DFT results

r²SCAN predicts that MnFe2SiN4 in I-42m has a computed E_gap of 0.47 eV.
SCAN gives PdSe (palladium monoselenide) in P42/mmc a DOS within ~0.2 eV of EF of 0.167 states/eV per atom and a mean Fermi speed of 2.599 10⁵ m/s.
r²SCANh predicts that K2Ru(NO)(NO2)2Cl3 in P21/m has a magnetic moment per atom of 0.00 μB per atom.
r²SCAN gives LaLuSc2O6 in Pmc21 a mass density of 6.58 g cm⁻³, an energy relative to the most stable decomposition products of 41 meV per atom and a cohesive energy of 7.14 eV per atom.